DFT results

- hexagonal WSe₂(0001) on hexagonal Al₅C₃N(0001): r²SCAN+rVV10 work of interfacial separation 0.536 J m-2, minimum interfacial distance 2.86 Å, interfacial dipole shift -0.129 eV
- rhombohedral KLaO₂(101̄4) on trigonal La₂O₃(011̄1): r²SCAN+rVV10 work of interfacial separation 0.86 J m-2, minimum interfacial distance 2.37 Å, interfacial dipole shift -1.13 eV
- F-43m LuNiSb(110) on Fd-3m Si(110): r²SCAN+rVV10 work of interfacial separation 2.21 J m-2, minimum interfacial distance 2.27 Å, interfacial dipole shift -1.19 eV
- rhombohedral SrNiF₆(101̄0) on orthorhombic CuSbS₂(001): r²SCAN+rVV10 work of interfacial separation 0.82 J m-2, minimum interfacial distance 2.09 Å, interfacial dipole shift 3.09 eV
- Cmc21 BaMgF4(010) on Amm2 BaTiO3(010): r²SCAN+rVV10 work of interfacial separation 0.902 J m-2, minimum interfacial distance 2.57 Å, interfacial dipole shift -0.128 eV
- Cd(0001)–GaN(112̄0) interface: r²SCAN+rVV10 (remark: this method failed its lab check) work of separation (WoS) 1.11 J m-2, Young contact angle θY 0 deg
- Im-3m Ta(110) on P-4m2 Ga2AsP(100) [zincblende (110)]: r²SCAN+rVV10 (remark: this method failed a lab check: work of separation) work of interfacial separation 2.96 J m-2
- tetragonal AgLaOS(001) on tetragonal Pb₂ZrTiO₆(110) [perovskite (100)]: r²SCAN+rVV10 work of interfacial separation 1.27 J m-2, minimum interfacial distance 2.40 Å
- tetragonal La₂BiO₂(101) on hexagonal BaAgSb(101̄2): r²SCAN+rVV10 (remark: this method failed a lab check: work of separation) work of interfacial separation 0.86 J m-2
- Im-3m W(110) on I41/amd WB(001), fit 2: r²SCAN+rVV10 work of interfacial separation 6.10 J m-2, minimum interfacial distance 2.25 Å, contact potential difference (CPD) 0.376 eV
- Pm-3m LuPd(100) on Im-3m Ra(100): r²SCAN+rVV10 work of interfacial separation 1.46 J m-2, minimum interfacial distance 2.96 Å, contact potential difference (CPD) 2.17 eV
- cubic CaF₂(110) on orthorhombic MoO₃(100): r²SCAN+rVV10 work of interfacial separation 0.316 J m-2, minimum interfacial distance 2.56 Å, interfacial dipole shift 0.254 eV
- P6/mmm NbAu2(10-10) on I41/amd TbPO4(100): r²SCAN+rVV10 (remark: this method failed a lab check: work of separation) work of interfacial separation 1.55 J m-2
- tetragonal GeO₂(100) on orthorhombic BaGeO₃(001): r²SCAN+rVV10 work of interfacial separation 1.03 J m-2, minimum interfacial distance 1.92 Å, interfacial dipole shift 3.76 eV
- orthorhombic Ba₂ZnAs₂(110) on trigonal SnS₂(0001): r²SCAN+rVV10 work of interfacial separation 0.650 J m-2, minimum interfacial distance 3.06 Å, interfacial dipole shift -2.97 eV
- In(101)–HfN(001) interface: r²SCAN+rVV10 work of separation (WoS) 1.67 J m-2, effective work of adhesion min(W_sep, 2γ_metal) 1.03 J m-2, Young contact angle θY 0 deg, metal–substrate distance 2.76 Å
- V(110)–KMgF₃(110) interface: r²SCAN+rVV10 (remark: this method failed a lab check: a work of adhesion's change between two substrates) work of separation (WoS) 1.02 J m-2, effective work of adhesion min(W_sep, 2γ_metal) 1.02 J m-2, Young contact angle θY 131 deg
- Pnma BaH2(100) on P31c Ge3N4(10-10): r²SCAN+rVV10 work of interfacial separation 1.76 J m-2, minimum interfacial distance 1.57 Å, interfacial dipole shift -1.14 eV
- orthorhombic CdP₂(100) on tetragonal SnO(001): r²SCAN+rVV10 work of interfacial separation 0.47 J m-2, minimum interfacial distance 3.19 Å, interfacial dipole shift 0.38 eV
- orthorhombic YCuS₂(001) on orthorhombic InS(010): r²SCAN+rVV10 work of interfacial separation 0.55 J m-2, minimum interfacial distance 2.23 Å, interfacial dipole shift -0.74 eV
- Pnma Nd2S3(101) on R-3m KSmS2(10-14): r²SCAN+rVV10 work of interfacial separation 0.929 J m-2, minimum interfacial distance 2.69 Å, interfacial dipole shift -0.106 eV
- tetragonal CoPt(100) on cubic AlP(110): r²SCAN+rVV10 (remark: this method failed a lab check: work of separation) work of interfacial separation 2.83 J m-2
- cubic YPd₃(110) on tetragonal InGaAs₂(100) [zincblende (110)]: r²SCAN+rVV10 (remark: this method failed a lab check: work of separation) work of interfacial separation 2.31 J m-2
- P63/mmc ScAl3C3(0001) on Fm-3m K2SnCl6(111): r²SCAN+rVV10 work of interfacial separation 1.45 J m-2, minimum interfacial distance 2.53 Å